compound & symmetry & theory & mean longitudinal polar phonon [meV] \\
\hline
Dy3CuSnS7 & P63 & r²SCAN & 32 \\
Zn2MgP2 & P-3m1 & r²SCAN & 39 \\
SbAs3Se6 & P21/m & r²SCAN+rVV10 and r²SCAN & 17 \\
AlCa3As3 & Pnma & r²SCAN & 29 \\